DFT results

Calculations on Sn$_2$Sb$_2$Te$_4$S (P$\bar{3}$m1) with r²SCAN+rVV10 yield a C$_{11}$ of 81.2 GPa, a C$_{12}$ of 21.6 GPa, a C$_{13}$ of 22.9 GPa, a C$_{33}$ of 42.4 GPa, a C$_{44}$ of 27.2 GPa and a C$_{14}$ of -12.7 GPa. Calculations on Ag$_3$VCl$_7$ (Cm) with r²SCAN+U+rVV10 yield a heat of formation of -0.8 eV/atom.